Within r2SCAN+U, CuHgO$_5$Pu [#15] is found to have an average Bader charge of Cu of 1.25 e, an average Bader charge of Hg of 1.05 e, an average Bader charge of Pu of 2.71 e and an average Bader charge of O of -1.00 e.

K3U3VSe8 [R-3m] was studied in r2SCAN+rVV10, where its average Bader charge of K equals 0.81 e, its average Bader charge of U equals 1.91 e, its average Bader charge of V equals 1.29 e and its average Bader charge of Se equals -1.18 e.

C$_{12}$H$_8$O$_2$ [#14] was studied in r2SCAN+rVV10, where its average Bader charge of C equals 0.13 e, its average Bader charge of H equals 0.10 e and its average Bader charge of O equals -1.17 e.

Na$_3$PoS$_2$ [#72] was studied in r2SCAN+rVV10, where its average Bader charge of Na equals 0.85 e, its average Bader charge of Po equals 0.16 e and its average Bader charge of S equals -1.35 e.